Computed values

compound; system; functional; μ_spin(q = 0) [μB]
Si; interstitial oxygen next to interstitial oxygen (O_i–O_i); hybrid DFT (HSE06); 0